Ca2VO3 [P-3m1] | r²SCAN | bulk modulus K: 139 GPa
Cu2ZnSiSeS3 [Cm], absolute temperature 300 K | r²SCAN | κL along a: 7.4 W/m-K | phonon thermal conductivity along b: 6.5 W/m-K | κL along c: 6.7 W/m-K
RuAu7 [Fm-3m] | WC | calculated band gap Eg: 0.00 eV
CaTiTeO6 [P21] | r²SCAN | bulk modulus K: 130 GPa
NbW4Mo5 [P4/mmm] | r²SCAN (remark: metallic, and in good metals electrons carry most of the heat) | bulk modulus divided by modulus of rigidity: 2.13 | longitudinal wave velocity: 5.79 km s⁻¹ | sound velocity vT (shear mode): 3.11 km s⁻¹ | mean sound velocity vm: 3.47 km s⁻¹ | Debye temperature TD: 411 K | lower limit of lattice thermal conductivity: 1.1 W/m-K
Ag3SiP7 [P21/m], electrons | HSE06 + SOC | thermopower S with 1e+18 carriers/cm³ at 600 K: -569 μV/K | thermopower S with 1e+19 carriers/cm³ at 600 K: -373 μV/K | thermopower S with 1e+20 carriers/cm³ at 600 K: -194 μV/K | thermopower S with 1e+21 carriers/cm³ at 600 K: -61 μV/K
Sr3Pd2Zn4 [C2/m] | r²SCAN | average Bader volume per Sr atom: 20.3 Å3 | average Bader volume per Pd atom: 30.7 Å3 | average Bader volume per Zn atom: 24.3 Å3
Co2SbAsTe2 [P21] | r²SCAN | calculated band gap Eg: 0.44 eV
HfZrAu2Ga2 [P-6m2], (10-10) surface, ending in half a plane of Au over 2 Ga and, on the other side, ending in half a plane of Au over HfZr | r²SCAN | average surface energy: 1.91 J/m2 | azimuthally averaged mean surface stress (tensile > 0): 2.8 N/m
a-Ge–Te–Se (5 at.% Ge, 81 at.% Te and 14 at.% Se) | r²SCAN with HSE06's shift | refractive index at 1550 nm: 4.759
CuAl2AsSe2 [I-4m2], mobile electrons | r²SCAN + SOC | maximum S²σ/τ at room temperature for abs(S) ≥ 100 μV/K: 1.9 ×10¹⁰ W/(m K² s) | maximum S²σ/τ at 600 K for abs(S) ≥ 100 μV/K: 9.5 ×10¹⁰ W/(m K² s) | maximum S²σ/τ at 900 K for abs(S) ≥ 100 μV/K: 36 ×10¹⁰ W/(m K² s)
cubic InAs(111)A on top of rhombohedral NiTiO3(0001) | r²SCAN+rVV10 with HSE06 band edges | band offset VBM(film) − VBM(substrate): 2.64 eV | band offset CBM(film) − CBM(substrate): -1.23 eV
Cu2CdSnTe4 [I-42m], biaxial ε∥ = +1.2%, (110) plane | r²SCAN | lattice parameter along the a axis: 6.264 angstrom | unit-cell edge length c: 12.52 angstrom | ρ: 5.871 g cm⁻³ | average nearest-neighbor distance: 2.656 angstrom | shortest Te–X distance (X in the first shell): 2.594 angstrom | longest Te–neighbour distance in the first coordination sphere: 2.860 angstrom [experiment: unstrained Cu2CdSnTe4 (stannite, I-42m): density 6.127 g/cm³ (300 K, X-ray); unstrained Cu2CdSnTe4 (tetragonal, I-42m): a = 6.196 Å]
Ca2NiIr3Si4 [P-4m2] | r²SCAN | Fermi-level DOS projected onto Ca 3d orbitals (per eV per Ca atom): 0.45 | Fermi-level DOS projected onto Ni 3d orbitals (per eV per Ni atom): 0.74 | Fermi-level DOS projected onto Ir 5d orbitals (per eV per Ir atom): 0.58 | Fermi-level DOS projected onto Si 3p orbitals (per eV per Si atom): 0.46
Mg2CdPd3Zn2 [Immm] | mBEEF | formation energy from the elements: -0.58 eV/atom
a-Ta0.41Zr0.35Ti0.24Ox | r²SCAN (remark: a learned potential made the glass) | static k value: 22.483